DFT results

- KBaAg$_2$Te$_4$ (space group I4mm, tetragonal): r²SCAN+rVV10 unit cell volume (16 atoms) 490.9 Å³
- K$_4$Cu$_2$SbBi (space group Amm2, orthorhombic): PBEsol+U unit cell volume 519.1 Å³, number of formula units Z 2